First-principles data

Compound & Space group & Theory & Result \\
\hline
sodium nickel fluoride & R3c & r2SCAN+U & conventional cell volume (hexagonal axes) 348.0 Å³; number of formula units Z 6 \\
delafossite InCuO2 & R-3m & DFT (PBE) & conventional cell volume (hexagonal axes, Z = 3) 170.5 Å³; volume per atom 14.21 Å³ \\
Ni$_2$CuZn$_8$ & C2/m & r2SCAN meta-GGA & conventional cell volume (22 atoms) 280.9 Å³ \\
Na$_2$HOI & Pnma & SevenNet-l3i5 (machine-learned potential) & conventional cell volume (Z = 4) 504.5 Å³ \\
Mg$_2$SnSiAs$_4$ & I$\bar{4}$ & BEEF-vdW & conventional cell volume 424.9 Å³; number of formula units Z 2 \\
KNaBi$_2$ & P2$_1$/c & r2SCAN+rVV10 & conventional cell volume 576.0 Å³; number of formula units Z 4 \\
Li2HgSiSSe3 & Cm & MACE-MPA-0 (machine-learned potential) & conventional cell volume 380.8 Å³; number of formula units Z 2 \\
HfBi & P4/nmm & r2SCAN+D4 & conventional cell volume (4 atoms) 106.8 Å³ \\
Y$_2$Sc$_2$BiTe$_3$ & Cmmm & HSE06 hybrid DFT & conventional cell volume 442.8 Å³; number of formula units Z 2 \\
ordered In$_{0.8}$Ga$_{0.2}$ & P$\bar{1}$ & r2SCAN meta-GGA & conventional cell volume 247.7 Å³; number of atoms in the cell 10 \\
Y$_3$Zr & Pm$\bar{3}$m & MACE-MPA-0 (machine-learned potential) & conventional cell volume (4 atoms) 118.5 Å³; volume per atom 29.63 Å³ \\
mercuric sulfide & Pmmn & HSE06 hybrid DFT & conventional cell volume 343.0 Å³; number of formula units Z 6 \\